DFT results

SrSbF5 (space group Pbcm), hole carriers by r2SCAN with spin–orbit coupling -> (S²σ/τ)_max at T = 300 K 6.9 ×10¹⁰ W/(m K² s), (S²σ/τ)_max at T = 600 K 13 ×10¹⁰ W/(m K² s), (S²σ/τ)_max at T = 900 K 18 ×10¹⁰ W/(m K² s)
ScRhSn2 (space group Cmcm) by r²SCAN -> plasma energy 3.59 eV, root mean square (RMS) electron velocity on the Fermi surface 4.71 ×10⁵ m/s, ρ0λ product 20.1 ×10⁻¹⁶ Ω m², minimum plasma frequency 3.15 eV, ħω_p (max) 3.85 eV, ρλ along the most favorable axis 18.6 ×10⁻¹⁶ Ω m²
vacancy-ordered double perovskite Cs2PtBr6 by AM05 -> V/N 33 Å³/atom
Sc3GaO6 (space group R-3), O vacancy, site 18f at 0.03 0.21 0.4 by HSE06 -> (+1/+2) level relative to the valence band maximum 3.53 eV, (+1/+2) level's depth below the conduction band minimum 2.73 eV, (0/+1) level relative to the valence band maximum 3.69 eV, (0/+1) level's depth below the conduction band minimum 2.57 eV